DFT results

[r²SCAN] simple hexagonal tin (Sn): E_above_hull = 136 meV per atom, atomisation energy per atom = 3.12 eV atom⁻¹, N(EF) = 0.47 per eV per atom, bare Sommerfeld coefficient = 1.11 mJ/(mol K²), volumetric mass density = 7.17 g/cm3, formation energy per atom including spin-orbit coupling = 0.138 eV atom⁻¹; vs measured: Sn (A5, I41/amd): density 7.3 g/cm³ (298 K); Sn (I41/amd): cohesive energy 301.7 kJ/mol, Sommerfeld coefficient 1.8 mJ/(mol K²) (normal state, low-temperature calorimetry); Sn (grey, Fd-3m): formation enthalpy -2 kJ/mol, or -0.021 eV/atom (298 K)
[r²SCAN] Zr4C2Te (R-3m): E_above_hull = 104 meV per atom, atomisation energy per atom = 6.59 eV atom⁻¹, N(EF) = 0.35 per eV per atom, bare Sommerfeld coefficient = 5.74 mJ/(mol K²), volumetric mass density = 6.81 g/cm3, formation energy per atom including spin-orbit coupling = -0.835 eV atom⁻¹
[r²SCAN+rVV10] Fr2Pu3S6 (C2/m): E_above_hull = 0.0 meV per atom, N(EF) = 0.49 per eV per atom, bare Sommerfeld coefficient = 12.6 mJ/(mol K²), volumetric mass density = 6.31 g/cm3, formation energy per atom including spin-orbit coupling = -1.901 eV atom⁻¹
[r²SCAN] ScCoGe3 (Cmmm): E_above_hull = 39 meV per atom, atomisation energy per atom = 4.46 eV atom⁻¹, N(EF) = 0.50 per eV per atom, bare Sommerfeld coefficient = 5.95 mJ/(mol K²), volumetric mass density = 6.38 g/cm3
[r²SCAN] Mn5Si3 (Cmmm): E_above_hull = 121 meV per atom, atomisation energy per atom = 4.03 eV atom⁻¹, N(EF) = 0.56 per eV per atom, bare Sommerfeld coefficient = 10.56 mJ/(mol K²), volumetric mass density = 6.20 g/cm3; vs measured: Mn5Si3 (hexagonal, P63/mcm): density 6.01 g/cm³
[r²SCAN] TiNiRuZn (Pmmm): E_above_hull = 78 meV per atom, atomisation energy per atom = 4.74 eV atom⁻¹, N(EF) = 0.19 per eV per atom, bare Sommerfeld coefficient = 1.84 mJ/(mol K²), volumetric mass density = 8.72 g/cm3
[r²SCAN] V4Zn2CN (P-3m1): E_above_hull = 55 meV per atom, atomisation energy per atom = 4.85 eV atom⁻¹, N(EF) = 0.41 per eV per atom, bare Sommerfeld coefficient = 7.68 mJ/(mol K²), volumetric mass density = 6.40 g/cm3
[r²SCAN] ZrRh5 (Cmmm): E_above_hull = 37 meV per atom, atomisation energy per atom = 5.94 eV atom⁻¹, N(EF) = 1.19 per eV per atom, bare Sommerfeld coefficient = 16.80 mJ/(mol K²), volumetric mass density = 11.36 g/cm3
[r²SCAN+U] BiCoRhO6 (P312): E_above_hull = 67 meV per atom, N(EF) = 0.36 per eV per atom, bare Sommerfeld coefficient = 7.56 mJ/(mol K²), volumetric mass density = 7.63 g/cm3, formation energy per atom including spin-orbit coupling = -0.976 eV atom⁻¹
[r²SCAN] Ca3Zn4Si4 (Immm): E_above_hull = 3 meV per atom, atomisation energy per atom = 3.25 eV atom⁻¹, N(EF) = 0.24 per eV per atom, bare Sommerfeld coefficient = 6.2 mJ/(mol K²), volumetric mass density = 3.83 g/cm3
[r²SCAN] MgVZn6 (P4/mmm): E_above_hull = 68 meV per atom, atomisation energy per atom = 1.95 eV atom⁻¹, N(EF) = 0.29 per eV per atom, bare Sommerfeld coefficient = 5.52 mJ/(mol K²), volumetric mass density = 6.54 g/cm3
[r²SCAN] Hf2TaIr (P4/mmm): E_above_hull = 113 meV per atom, atomisation energy per atom = 7.45 eV atom⁻¹, N(EF) = 0.75 per eV per atom, bare Sommerfeld coefficient = 7.08 mJ/(mol K²), volumetric mass density = 16.34 g/cm3, formation energy per atom including spin-orbit coupling = -0.502 eV atom⁻¹